{"compound": "AuGa2/AlGaN2(000-1) metal-semiconductor junction", "method": "r²SCAN", "areal energy density of the interface [J/m2]": 1.65}
{"compound": "CaZnSn2", "space_group": "#63", "method": "r²SCAN", "formation enthalpy [eV atom⁻¹]": -0.28}
{"compound": "HoCrO4", "space_group": "I4122", "method": "r²SCAN+U", "compression modulus [GPa]": 146}
{"compound": "D022 vanadium trialuminide", "system": "Hg-on-Al substitution (Hg_{Al}) (site 2 of 2), on 1 of 27 sublattice sites", "method": "r²SCAN", "DOS near EF (about ±0.4 eV) [states/eV per atom]": 0.308}
{"compound": "cristobalite-type boron arsenate", "method": "HSE", "computed E_gap [eV]": 6.86}
{"compound": "CuAuAl", "space_group": "#107", "method": "r²SCAN", "shear modulus [GPa]": 40.1, "E [GPa]": 110, "negative ratio of transverse to axial strain": 0.38, "theoretical density [g/cm3]": 11.1, "hydrostatic bulk modulus [GPa]": 147, "elastic anisotropy (universal index)": 4.9}
{"compound": "(110)-oriented β-tungsten surface", "system": "half a plane of W termination above W", "experimental value": "W (Im-3m): mean surface energy = 2.9 J/m²", "method": "r²SCAN", "surface energy per unit area [J/m2]": 3.85}
{"compound": "LaGdZn2As2O2", "space_group": "P4mm", "method": "r²SCAN", "E_hull [meV per atom]": 6, "cohesive energy per atom [eV atom⁻¹]": 4.83, "theoretical density [g/cm3]": 6.90}